Computed values

Within PBEsol, intermetallic Ti₂WSn (space group #63) is found to have a unit-cell volume (Z = 4) of 267.5 Å³ and a volume per atom of 16.72 Å³. Within GFN1-xTB (tight binding), hexagonal diamond Si (space group P63/mmc) is found to have a unit-cell volume of 88.11 Å³, a number of atoms in the cell of 4 and a volume per atom of 22.03 Å³. Within PBE, La2FeAl3 (space group R-3m) is found to have a cell volume (hexagonal axes) of 383.7 Å³, a number of atoms in the cell of 18 and a volume per atom of 21.31 Å³. Within r²SCAN, KHfReO₆ (potassium hafnium rhenium oxide) (space group #129) is found to have a unit-cell volume of 246.1 Å³, a number of formula units Z of 2 and a volume per atom of 13.67 Å³. HgZnS2 (space group P3m1) was studied in PBE+D3(BJ), where its cell volume V equals 89.95 Å³ and its number of formula units Z equals 1. Al₄NP₂Sb (space group #115) was studied in r2SCAN+SOC, where its unit cell volume (Z = 1) equals 152.8 Å³. Within PET-OMat-S (machine-learned potential), WMoB (tungsten molybdenum boride) (space group #156) is found to have a conventional cell volume (3 atoms) of 38.96 Å³ and a volume per atom of 12.99 Å³. Within r²SCAN, Y9Al3SO2 (space group P-3m1) is found to have a volume of the unit cell (Z = 1) of 342.4 Å³. Within MACE-MPA-0 (machine-learned potential), TiZrO₄ (titanium zirconium oxide) (space group #115) is found to have a unit cell volume of 66.38 Å³ and a number of formula units Z of 1. Within PBE+U, PbMn₃SO₈ (space group #43) is found to have a cell volume V of 1390 Å³, a number of atoms in the cell of 104 and a volume per atom of 13.37 Å³. Within r²SCAN, BaCaF₂ (barium calcium fluoride) (space group #166) is found to have a cell volume (hexagonal axes, 12 atoms) of 315.8 Å³ and a volume per atom of 26.32 Å³. Within r²SCAN, intermetallic Cr₈Co₆PdPt (space group #10) is found to have a cell volume of 196.9 Å³, a number of atoms in the cell of 16 and a volume per atom of 12.31 Å³.